At the r2SCAN+rVV10 level, NaLaTeS in R-3m shows an in-plane (ab) hole effective mass of 1.6 mₑ and a c-axis hole effective mass of 5.0 mₑ.

At the DFT (PBEsol) level, lead(II) metasilicate in Pm-3m ((001) biaxial strain, ε = -3%) shows a calculated band gap of 1.5 eV.

At the r2SCAN+rVV10 level, C20H22CdN8O6 in P-1 shows a density-of-states mass of conduction electrons of 5.0 mₑ, an electron effective density of states (Nc) at 300 K of 2.8e+20 per cm³, a spacing of the two lowest CBs of 0.01 eV, a hole eff. mass of 8.0 mₑ, a hole density-of-states effective mass of 6.9 mₑ and a valence band effective density of states N_v at 300 K of 4.6e+20 per cm³.

According to DFT (r2SCAN), Sr2Ni5Cu5 in Pmmm has a shear modulus G of 53.2 GPa, a Young's modulus of elasticity of 138 GPa, a lateral contraction ratio ν of 0.30, a crystallographic density D_x of 7.41 g/cc, an inverse volume compressibility of 112 GPa and a universal elastic anisotropy (A_U) of 0.15.

According to HISS, CaTiCu2Ge in I-4m2 (remark: without LO-TO splitting) has a maximum zone-center phonon frequency (no LO-TO splitting) of 252 cm^-1.

According to DFT (PBEsol), ordered Mo0.5W0.5O3 in P4mm has a V/N of 14 A^3/atom.

According to DFT (r2SCAN), AuP2 in C2/c has a principal EFG component V_zz at the P site of -3.97 ×10²¹ V/m² and an electric field gradient asymmetry η at the phosphorus nucleus of 0.77.

At the r2SCAN+rVV10 level, BaMg2MnSe4 in Cmcm shows an energy separation to the next valence band of the same spin of 0.14 eV.